Calculated properties

formula & space group & functional & result \\
\hline
WTi2Si2 & P4/mbm, No. 127 & r2SCAN meta-GGA & cell volume V 146.6 Å³; number of atoms in the cell 10 \\
Zn11OsCe & C2/m, No. 12 & DFT (PBE) & unit cell volume (26 atoms) 418.9 Å³ \\
NiLaSi2 & R-3m, No. 166 & r2SCAN+rVV10 & volume of the unit cell (hexagonal axes, 12 atoms) 216.9 Å³ \\
Na3GaF6 & R3 & r2SCAN meta-GGA & unit-cell volume (hexagonal axes, Z = 3) 375.3 Å³ \\